Calculated properties

## alpha-MnMoO<sub>4</sub> (C2/m)
optB88-vdW results
cell volume V (Z = 8): 677.8 Å³
volume per atom: 14.12 Å³

## Ni<sub>3</sub>Zn<sub>3</sub>GaPb (Amm2)
PET-OMat-S (machine-learned potential) results
unit cell volume (Z = 2): 233.8 Å³
volume per atom: 14.61 Å³

## SrCu<sub>9</sub>Zn<sub>2</sub> (I4<sub>1</sub>/amd)
r²SCAN results
cell volume V: 673.0 Å³
number of atoms in the cell: 48
volume per atom: 14.02 Å³

## YbAg<sub>3</sub> (Pmmn)
GGA-PBE results
unit cell volume (Z = 2): 167.0 Å³

## damiaoite (PtIn<sub>2</sub>)
PET-MAD-S 1.6 (machine-learned potential) results
cell volume V: 263.1 Å³
number of formula units Z: 4

## BaCu2SnS4 (I222)
PET-OMat-S (machine-learned potential) results
cell volume V: 398.5 Å³
number of atoms in the cell: 16
volume per atom: 24.90 Å³

## K<sub>3</sub>AcPu<sub>2</sub>S<sub>6</sub> (C2/m)
r²SCAN+rVV10 results
conventional cell volume (24 atoms): 674.9 Å³

## YScZn (Pnma)
r²SCAN results
unit-cell volume (Z = 4): 276.6 Å³
volume per atom: 23.05 Å³

## Li<sub>2</sub>BeSiTe<sub>4</sub> (I-4)
HISS results
cell volume: 433.6 Å³
number of atoms in the cell: 16
volume per atom: 27.10 Å³

## BaZnF<sub>4</sub> (I-42m)
HSE06 results
unit cell volume (Z = 2): 215.4 Å³

## Ba2GaSbS5 (Pnma)
r²SCAN+rVV10 results
unit-cell volume (36 atoms): 965.2 Å³

## SrZn<sub>3</sub>S<sub>4</sub> (P4/mmm)
r²SCAN+D3(BJ) results
conventional cell volume (Z = 1): 154.3 Å³
volume per atom: 19.29 Å³

## Ti<sub>6</sub>Ga<sub>2</sub>Ge (P-62m)
r²SCAN results
volume of the unit cell (Z = 1): 147.9 Å³

## CaAuAgIn (F-43m)
PET-OMAD-S (machine-learned potential) results
unit-cell volume: 328.3 Å³
number of atoms in the cell: 16

## Cr<sub>2</sub>VO<sub>5</sub> (C2/c)
r²SCAN+U results
unit cell volume (32 atoms): 320.6 Å³

## In<sub>2</sub>YAlN<sub>4</sub> (P3m1)
PET-MAD-S 1.6 (machine-learned potential) results
unit cell volume (Z = 1): 119.5 Å³

## Bi12MnTa3O28 (P1)
r²SCAN results
cell volume (44 atoms): 642.8 Å³
volume per atom: 14.61 Å³

## FePt<sub>2</sub>Cd (P4/mmm)
GGA-PBEsol results
conventional cell volume (4 atoms): 60.10 Å³
volume per atom: 15.02 Å³

## 15R-SiC (R3m)
MEAM (force field) results
unit cell volume (hexagonal axes, 30 atoms): 305.1 Å³

## Ca<sub>3</sub>PBr<sub>3</sub> (Pm-3m)
PET-MAD-S 1.6 (machine-learned potential) results
unit cell volume (7 atoms): 202.0 Å³

## Ag<sub>2</sub>BiGeO<sub>5</sub> (P-1)
r²SCAN+rVV10 results
unit cell volume (18 atoms): 270.2 Å³

## Ni<sub>3</sub>Cd (I4/mmm)
OFR2 results
cell volume (8 atoms): 99.15 Å³

## HfZrIrP (Pm)
GGA-PBE results
conventional cell volume (Z = 2): 144.3 Å³

## SiO<sub>2</sub> (C222<sub>1</sub>)
r²SCAN results
volume of the conventional unit cell (Z = 8): 358.5 Å³

## SrZn2O(TeO3)2 (R32)
r²SCAN results
cell volume V (hexagonal axes, Z = 3): 637.9 Å³
volume per atom: 17.72 Å³

## omega-phase Ti
GFN1-xTB (tight binding) results
conventional cell volume (3 atoms): 54.78 Å³
volume per atom: 18.26 Å³

## Cu<sub>2</sub>GeTe<sub>3</sub> (Imm2)
SevenNet-0 (machine-learned potential) results
cell volume V: 330.5 Å³
number of atoms in the cell: 12
volume per atom: 27.55 Å³

## NbCuRhAl (P4mm)
GGA-PBEsol results
conventional cell volume: 55.91 Å³
number of formula units Z: 1
volume per atom: 13.98 Å³

## TiNi3 (Pmmn)
MS-PBEl results
cell volume V: 91.83 Å³
number of atoms in the cell: 8

## SnGe9 (Imm2)
GFN1-xTB (tight binding) results
cell volume: 499.8 Å³
number of formula units Z: 2

## PdAuZn<sub>10</sub> (C2/m)
GGA-PBEsol results
cell volume V (24 atoms): 336.3 Å³

## BiOs<sub>2</sub>O<sub>6</sub> (C2/c)
r²SCAN results
unit-cell volume (36 atoms): 429.5 Å³